Simulation summary

According to DFT (LDA), TiCoGe (P31m) has a net moment per formula unit of 0.00 μB.

At the DFT-r2SCAN level, HoPt (No. 62) (remark: 4f moments left out) shows a magnetic moment of 0.00 μB/formula unit.

At the DFT-r2SCAN level, Pd<sub>13</sub>Tl<sub>3</sub> (No. 123) (remark: the magnetic order is undecided) shows a total magnetic moment of 0.40 μB per formula unit.

According to rev-vdW-DF2, PtSeTe (No. 156) has a magnetic moment per formula unit of 0.00 μB.

At the DFT-r2SCAN level, Sc2CBr (P63/mmc) shows a magnetic moment of 0.42 μB/formula unit.

At the DFT-r2SCAN level, Li<sub>6</sub>Mg (No. 148) shows a magnetic moment per formula unit of 0.00 μB.

According to vdW-DF3-opt2, GeTe<sub>4</sub>Ti (No. 36) has a total spin moment of 0.00 μB per formula unit.

At the r²SCAN+rVV10 level, vacancy-ordered double perovskite Cl<sub>6</sub>Rb<sub>2</sub>Zr shows a total magnetic moment per formula unit of 0.00 μB.

At the DFT-r2SCAN level, EuIr<sub>2</sub>Si<sub>2</sub> (No. 139) shows a magnetic moment of 6.82 μB per formula unit.

According to DFT-r2SCAN, CoNi3 (P63/mmc) has a net magnetic moment of 4.19 μB per formula unit.

At the DFT-r2SCAN level, BaHg<sub>2</sub>Zn<sub>2</sub> (No. 139) shows a magnetic moment per formula unit of 0.00 μB.

According to DFT-r2SCAN, LiTi3In2 (P2/m) has a magnetic moment of 0.00 μB per formula unit.